Within r2SCAN+rVV10, trigonal KBiMgBr$_{6}$ in P312, trigonal is found to have an elastic constant (C11) of 36.0 GPa, an elastic constant (C12) of 20.0 GPa, an elastic constant (C13) of 12.3 GPa, an elastic constant (C33) of 16.6 GPa, an elastic constant (C44) of 8.1 GPa and an elastic constant (C15) of 3.7 GPa.
Within DFT-r2SCAN, tetragonal Ti$_{2}$Ni$_{2}$Al in P4$_{2}$/mnm, tetragonal is found to have an elastic constant (C11) of 244 GPa, an elastic constant (C12) of 121 GPa, an elastic constant (C13) of 125 GPa, an elastic constant (C33) of 235 GPa, an elastic constant (C44) of 64.2 GPa and an elastic constant (C66) of 85.3 GPa.
CaLa4Zn5 in P4/mmm was studied in DFT-r2SCAN, where its elastic constant (C11) equals 68.4 GPa, its elastic constant (C12) equals 36.2 GPa, its elastic constant (C13) equals 32.8 GPa, its elastic constant (C33) equals 70.7 GPa, its elastic constant (C44) equals 32.7 GPa and its elastic constant (C66) equals 37.7 GPa.
tetragonal HfZr$_{2}$Pt$_{4}$Sb$_{4}$ in I$\bar{4}$2m, tetragonal was studied in DFT-r2SCAN, where its elastic constant (C11) equals 184 GPa, its elastic constant (C12) equals 97.1 GPa, its elastic constant (C13) equals 95.8 GPa, its elastic constant (C33) equals 182 GPa, its elastic constant (C44) equals 58.2 GPa and its elastic constant (C66) equals 66.4 GPa.
Within DFT-r2SCAN, monoclinic Sr$_{3}$Cu$_{4}$Zn$_{2}$ in C2/m, monoclinic is found to have an elastic constant (C44) of 25.2 GPa, an elastic constant (C55) of 10.8 GPa, an elastic constant (C66) of 14.8 GPa, an elastic constant (C15) of -7.9 GPa, an elastic constant (C25) of 5.5 GPa and an elastic constant (C35) of -4.2 GPa.
Within DFT-r2SCAN, orthorhombic Y$_{3}$AsO$_{7}$ in Cmcm, orthorhombic is found to have an elastic constant (C11) of 287 GPa, an elastic constant (C12) of 109 GPa, an elastic constant (C13) of 111 GPa, an elastic constant (C22) of 319 GPa, an elastic constant (C23) of 128 GPa and an elastic constant (C33) of 313 GPa.
monoclinic In$_{3}$O$_{4}$F in Cc, monoclinic was studied in DFT-r2SCAN, where its elastic constant (C46) equals 3.1 GPa.
Within DFT-r2SCAN, Ba5Al in C2/m is found to have an elastic constant (C46) of -2.2 GPa.
tetragonal Ca$_{4}$Sn$_{2}$F in I4/mmm, tetragonal was studied in DFT-r2SCAN (remark: elastically unstable), where its elastic constant (C11) equals 51.0 GPa, its elastic constant (C12) equals 61.4 GPa, its elastic constant (C13) equals 19.1 GPa, its elastic constant (C33) equals 76.5 GPa, its elastic constant (C44) equals 27.7 GPa and its elastic constant (C66) equals 36.2 GPa.
tetragonal Nb$_{2}$MoAu in P4/mmm, tetragonal was studied in DFT-r2SCAN, where its elastic constant (C11) equals 285 GPa, its elastic constant (C12) equals 173 GPa, its elastic constant (C13) equals 170 GPa, its elastic constant (C33) equals 236 GPa, its elastic constant (C44) equals 61.2 GPa and its elastic constant (C66) equals 61.5 GPa.
Within DFT-r2SCAN, tetragonal CuGaSnS$_{4}$ in I$\bar{4}$, tetragonal is found to have an elastic constant (C16) of 1.0 GPa.
orthorhombic La$_{2}$FeC$_{4}$ in Ibam, orthorhombic was studied in DFT-r2SCAN, where its elastic constant (C44) equals 33.6 GPa, its elastic constant (C55) equals 42.0 GPa and its elastic constant (C66) equals 36.8 GPa.
Within DFT-r2SCAN, BiMgF5 in C2/c is found to have an elastic constant (C46) of -13.3 GPa.
Y3Ir2PdAl3 in P-62m was studied in DFT-r2SCAN, where its elastic constant (C11) equals 154 GPa, its elastic constant (C12) equals 89.4 GPa, its elastic constant (C13) equals 108 GPa, its elastic constant (C33) equals 160 GPa and its elastic constant (C44) equals 60.3 GPa.
Within DFT-r2SCAN, CuZn(SO4)2 in P21/c is found to have an elastic constant (C11) of 111 GPa, an elastic constant (C12) of 67.7 GPa, an elastic constant (C13) of 38.7 GPa, an elastic constant (C22) of 170 GPa, an elastic constant (C23) of 50.7 GPa and an elastic constant (C33) of 103 GPa.
orthorhombic Sr$_{2}$ScGaO$_{5}$ in Cmc2$_{1}$, orthorhombic was studied in DFT-r2SCAN, where its elastic constant (C11) equals 240 GPa, its elastic constant (C12) equals 58.5 GPa, its elastic constant (C13) equals 38.4 GPa, its elastic constant (C22) equals 120 GPa, its elastic constant (C23) equals 78.3 GPa and its elastic constant (C33) equals 99.7 GPa.